Simulation summary

TlSbTe2 (C2/m) was studied in SOGGA, where its unit cell volume (Z = 2) equals 253.8 Å³ and its volume per atom equals 31.72 Å³.
Within MACE-MPA-0 (machine-learned potential), Hf2CoPd3Si4 (C222) is found to have a unit cell volume of 301.0 Å³ and a number of formula units Z of 2.
Ti6Be23 (Fm-3m) was studied in DFT (r2SCAN), where its unit cell volume equals 1132 Å³, its number of atoms in the cell equals 116 and its volume per atom equals 9.760 Å³.
Within DFT (r2SCAN), Rh4PtGa12 (Amm2) is found to have a unit cell volume (34 atoms) of 572.2 Å³ and a volume per atom of 16.83 Å³.
Al2AsSb (P-4m2) was studied in DFT-PBE, where its conventional cell volume (4 atoms) equals 107.5 Å³.
Within r2SCAN+D3(BJ), LaYMg2Cd4 (P4/mmm) is found to have a volume of the conventional unit cell of 189.9 Å³ and a number of atoms in the cell of 8.
Within PET-OMat-S (machine-learned potential), Pt3Sn2S2 (R-3m) is found to have a unit cell volume (hexagonal axes, Z = 3) of 437.4 Å³.
Within DFT (r2SCAN), Ru2AlGa (P4/mmm) is found to have a cell volume V (4 atoms) of 53.42 Å³.
Sc2C (R-3m) was studied in DFT-PBEsol, where its conventional cell volume (hexagonal axes) equals 155.3 Å³, its number of atoms in the cell equals 9 and its volume per atom equals 17.26 Å³.
Within MACE-MPA-0 (machine-learned potential), ScGe3S6H3 (R3m) is found to have a unit cell volume (hexagonal axes) of 879.2 Å³ and a number of formula units Z of 3.
AlHCl (I4/mmm) was studied in DFT-PBEsol, where its volume of the unit cell (12 atoms) equals 268.8 Å³.
Within r2SCAN+rVV10, KI (P63/mmc) is found to have a unit cell volume of 215.4 Å³, a number of formula units Z of 2 and a volume per atom of 53.86 Å³.